{"formula": "CaCu5-type YCu5", "xc": "PBEsol", "volume of the unit cell (Z = 1) [Å³]": 85.66}
{"formula": "Sc6Fe16Si7", "sg": "#139", "xc": "r²SCAN", "unit-cell volume (Z = 2) [Å³]": 791.7}
{"formula": "samarium oxyfluoride", "sg": "#166", "xc": "r²SCAN", "unit cell volume (hexagonal axes) [Å³]": 255.2, "number of atoms in the cell": 18, "volume per atom [Å³]": 14.18}
{"formula": "hcp magnesium metal", "xc": "r²SCAN", "conventional cell volume (2 atoms) [Å³]": 45.10}
{"formula": "In3AlN4", "sg": "#8", "xc": "SevenNet-l3i5 (machine-learned potential)", "cell volume V (16 atoms) [Å³]": 233.7, "volume per atom [Å³]": 14.60}
{"formula": "Ti6FeSb", "sg": "#136", "xc": "r²SCAN", "unit-cell volume [Å³]": 269.3, "number of atoms in the cell": 16, "volume per atom [Å³]": 16.83}
{"formula": "CrMo", "sg": "#221", "xc": "PET-OMAD-S (machine-learned potential)", "unit cell volume [Å³]": 26.57, "number of formula units Z": 1}
{"formula": "PdMg4", "sg": "#68", "xc": "r²SCAN", "unit cell volume [Å³]": 435.5, "number of atoms in the cell": 20, "volume per atom [Å³]": 21.78}
{"formula": "Zr12P13Se11", "sg": "Pmm2", "xc": "r²SCAN", "unit cell volume [Å³]": 721.8, "number of atoms in the cell": 36}
{"formula": "Ba2MgMn2Zn5Ge2As2", "sg": "#139", "xc": "r²SCAN", "conventional cell volume [Å³]": 586.0, "number of formula units Z": 2}
{"formula": "Cd3MgO4", "sg": "#47", "xc": "MACE-MPA-0 (machine-learned potential)", "cell volume V [Å³]": 101.7, "number of formula units Z": 1}
{"formula": "ScYN2", "sg": "#160", "xc": "PBE", "cell volume V (hexagonal axes) [Å³]": 196.7, "number of formula units Z": 3}
{"formula": "Cu2Nb2SeS5", "sg": "Cm", "xc": "r²SCAN", "unit cell volume [Å³]": 338.0, "number of atoms in the cell": 20}
{"formula": "Ga4BSb5", "sg": "#44", "xc": "PET-OMAD-S (machine-learned potential)", "volume of the conventional unit cell [Å³]": 519.8, "number of atoms in the cell": 20}
{"formula": "LiNbO3-type MgTiO3", "sg": "R3c", "xc": "r²SCAN", "unit cell volume (hexagonal axes) [Å³]": 305.7, "number of formula units Z": 6}
{"formula": "Na2ZnI4", "sg": "Pnma", "xc": "r2SCAN+rVV10", "cell volume (Z = 4) [Å³]": 1014, "volume per atom [Å³]": 36.20}
{"formula": "CdZnTe2", "sg": "R3m", "xc": "Stillinger-Weber (force field)", "volume of the unit cell (hexagonal axes) [Å³]": 372.2, "number of atoms in the cell": 12}
{"formula": "InAlSe3", "sg": "#12", "xc": "PBEsol", "conventional cell volume [Å³]": 479.2, "number of atoms in the cell": 20}
{"formula": "spinel CuInSnS4", "sg": "#74", "xc": "r²SCAN", "unit cell volume [Å³]": 582.7, "number of formula units Z": 4, "volume per atom [Å³]": 20.81}
{"formula": "Hg4ZnSe5", "sg": "#160", "xc": "PET-OMat-S (machine-learned potential)", "conventional cell volume (hexagonal axes) [Å³]": 880.1, "number of formula units Z": 3}
{"formula": "Al5B2P5As2", "sg": "#44", "xc": "MACE-MPA-0 (machine-learned potential)", "unit-cell volume [Å³]": 526.1, "number of atoms in the cell": 28, "volume per atom [Å³]": 18.79}
{"formula": "Cu10Hg4AlGa", "sg": "#65", "xc": "PET-OMAD-S (machine-learned potential)", "cell volume V [Å³]": 443.4, "number of atoms in the cell": 32}
{"formula": "Hf3Ni3Ge2Si", "sg": "#189", "xc": "r²SCAN", "cell volume (9 atoms) [Å³]": 133.7}
{"formula": "Ca3AlO", "sg": "#221", "xc": "r²SCAN", "volume of the unit cell (5 atoms) [Å³]": 112.1}
{"formula": "Ir2Ni5Ga", "sg": "Fmmm", "xc": "r²SCAN", "cell volume V [Å³]": 378.8, "number of formula units Z": 4}
{"formula": "Ga4PAs3", "sg": "#8", "xc": "PW91", "unit-cell volume [Å³]": 372.9, "number of formula units Z": 2, "volume per atom [Å³]": 23.30}
{"formula": "CuCo3Al2", "sg": "#123", "xc": "r²SCAN", "remark": "doubtful: it relaxed to a cell whose proportions differ from the given one's by over 8%", "unit-cell volume [Å³]": 70.01, "number of atoms in the cell": 6}
{"formula": "Hf2TiSe3Te3", "sg": "#156", "xc": "r2SCAN+D3(BJ)", "unit cell volume (Z = 1) [Å³]": 241.9, "volume per atom [Å³]": 26.87}
{"formula": "Rb2Ce2ScS6", "sg": "#12", "xc": "r2SCAN+rVV10", "unit cell volume [Å³]": 644.8, "number of atoms in the cell": 22}
{"formula": "KPb2F5", "sg": "#63", "xc": "r²SCAN", "unit cell volume (Z = 4) [Å³]": 744.6}
{"formula": "FeCu3Al6", "sg": "#164", "xc": "r²SCAN", "unit-cell volume [Å³]": 286.8, "number of formula units Z": 2}
{"formula": "MgCuPBr", "sg": "#123", "xc": "PBE", "cell volume V [Å³]": 75.48, "number of formula units Z": 1, "volume per atom [Å³]": 18.87}